{"compound": "SnNiNb", "space_group": "F-43m", "method": "OFR2", "DOS within ~0.2 eV of EF [states/eV per atom]": 1.237, "average band velocity magnitude at EF [10⁵ m/s]": 2.262}
{"compound": "TaCs2SeBr5", "space_group": "I4mm", "method": "r2SCAN+rVV10 shifted to the HSE06 gap", "calculated E_onset − Eg [eV]": 0.58, "direct optical absorption onset E_onset at 10 μm⁻¹ [eV]": 3.38, "direct absorption coefficient at 589 nm [per μm]": 0.00, "ideal solar conversion efficiency of a 0.5 micron thick PV cell without phonon-assisted absorption [%]": 3.4}
{"compound": "AlGaRh2Fe2Zr2", "space_group": "P-4m2", "method": "r2SCAN + spin-orbit coupling", "orbital magnetic moment of iron with spins along c [μ_B]": 0.050, "orbital magnetic moment of rhodium with spins along c [μ_B]": 0.013}
{"compound": "ordered Hg0.25Cd0.75Cl2", "space_group": "R-3m", "system": "La_Hg center", "method": "r2SCAN+rVV10 with HSE06 band edges", "number of unpaired spins in charge state +1": 0.00, "number of unpaired spins in charge state 0": 1, "number of unpaired spins in charge state -1": 0.00}
{"compound": "Ga2Co4TaMg", "space_group": "P4/mmm", "system": "uniaxially strained by +1.5% along [110]", "method": "OFR2", "calculated E_gap [eV]": 0.0}
{"compound": "Mg2LaAu4Zn", "space_group": "R-3m", "system": "(10-10) surface, 3.9 Å film", "method": "r2SCAN meta-GGA", "WF [eV]": 3.1}
{"compound": "Pd2AsSe", "space_group": "P2_1/c", "method": "r2SCAN+rVV10", "K0 [GPa]": 107}
{"compound": "InRh2Ti2", "space_group": "P4/mbm", "method": "r2SCAN meta-GGA", "mean imaginary part of the interband dielectric function from 800 to 2500 nm": 38}
{"compound": "Zr2N2Te(11-20) surface", "space_group": "P6_3/mmc", "system": "3.7-Å-thick slab", "method": "r2SCAN meta-GGA", "surface EA [eV]": 4.5}
{"compound": "Mg14HfAl", "space_group": "Amm2", "method": "r2SCAN meta-GGA", "width of the energy range where the principal components of Re ε differ in sign [eV]": 0.00, "mean imaginary part of the interband dielectric function from 800 to 2500 nm": 77}
{"compound": "Rb2Au3Tl", "space_group": "Pmma", "method": "r2SCAN meta-GGA", "Re εr at 633 nm wavelength": -2.9, "optical dielectric constant (imaginary part, 633 nm)": 21}
{"compound": "Rh4LaBa", "space_group": "F-43m", "method": "r2SCAN meta-GGA", "dNN(Rh–Rh) [angstrom]": 2.73, "dNN(Ba–Rh) [angstrom]": 3.21, "dNN(La–Rh) [angstrom]": 3.21}
{"compound": "Zn9Ni2Th(210) surface", "space_group": "I4_1/amd", "method": "RPBE", "remark": "on (210), O next to Th, H to Ni and Th", "activation barrier Ea for H2O(ads) dissociation calculated with the RPBE functional [eV]": 0.34, "RPBE transition-state energy for H2O dissociation [eV]": -0.31, "RPBE energy of H2O fragments coadsorbed on neighboring sites [eV]": -1.73}
{"compound": "Al3Ga2P4As", "space_group": "Imm2", "system": "at 4 GPa", "method": "PET-OMAD-S (machine-learned potential)", "lowest zone-center optical phonon frequency (negative if imaginary) [cm^-1]": 68.89}
{"compound": "wurtzite-derived beryllium silicon nitride", "system": "V_N center, on the 4a site, fractional coordinates 0.08, 0.62, 0.37", "method": "r2SCAN with HSE06 band edges", "zero-phonon line for hole capture in charge state 0 [eV]": 4.57, "E_rel (h⁺ capture at q = 0) [eV]": 0.97, "mean phonon energy ħω for hole capture at q = 0 [meV]": 85, "HR factor S, lower limit (h⁺ capture, charge state 0)": 11.5, "classical barrier height Eb for nonradiative h⁺ capture at q = 0 [eV]": 3.32, "PL peak position for radiative hole capture by the 0 charge state [eV]": 3.59}
{"compound": "VFe14Ge", "space_group": "Cmmm", "method": "r2SCAN+DMFT at 600 K with a fixed double counting, paramagnetic, with an assumed rate for phonons", "DMFT-calculated specific electrical resistance at 600 K [micro-ohm cm]": 101, "DMFT thermopower in the paramagnetic state at 600 K [uV/K]": 0.0}
{"compound": "MnPd4Al3", "space_group": "R-3m", "method": "r2SCAN meta-GGA", "principal component of the electric field gradient at the manganese site [×10²¹ V/m²]": 0.28, "EFG asymmetry parameter η at the Mn site": 0.00, "Mn NQCC (absolute value) [MHz]": 2.20, "highest nuclear quadrupole resonance frequency of manganese [MHz]": 0.661}
{"compound": "BaSr2RhO6", "space_group": "P21/c", "method": "r2SCAN meta-GGA", "B/G": 2.56, "longitudinal wave velocity [km/s]": 5.15, "vt [km/s]": 2.61, "average speed of sound [km/s]": 2.93, "θ_Debye [K]": 350, "κL,min [W m⁻¹ K⁻¹]": 0.93}
{"compound": "Hg2TeF5", "space_group": "P41212", "method": "r2SCAN meta-GGA", "633 nm reflectivity contrast between light polarizations [points]": 69}
{"compound": "titanium dioxide", "space_group": "P-31m", "method": "HSE06 hybrid DFT", "heat of formation [eV/atom]": -3.1, "experiment": "TiO2 (phase not stated): formation enthalpy = -939.7 kJ/mol (298.15 K)"}
{"compound": "ordered HfIn0.5Al0.5", "space_group": "P4/mmm", "method": "r2SCAN meta-GGA", "principal component of the electric field gradient at the hafnium site [×10²¹ V/m²]": 11.6, "EFG asymmetry parameter η at the Hf site": 0.00, "Hf NQCC (absolute value) [MHz]": 943, "highest nuclear quadrupole resonance frequency of hafnium [MHz]": 202, "principal component of the electric field gradient at the indium site [×10²¹ V/m²]": -13.9, "EFG asymmetry parameter η at the In site": 0.00}
{"compound": "FePt2Ag", "space_group": "R-3m", "method": "r2SCAN meta-GGA", "principal component of the electric field gradient at the iron site [×10²¹ V/m²]": -2.26, "EFG asymmetry parameter η at the Fe site": 0.00, "principal component of the electric field gradient at the silver site [×10²¹ V/m²]": -2.90, "EFG asymmetry parameter η at the Ag site": 0.00}
{"compound": "C16H10HgN4O2", "space_group": "P-1", "method": "r2SCAN+rVV10", "calculated E_gap [eV]": 2.0}
{"compound": "HgRaF5", "space_group": "Immm", "method": "r2SCAN meta-GGA", "mercury 5d occupation number per atom": 9.5, "occupied Hg 5d band center relative to the Fermi level [eV]": -5.21, "fluorine 2p occupation number per atom": 5.7, "occupied F 2p band center relative to the Fermi level [eV]": -2.58}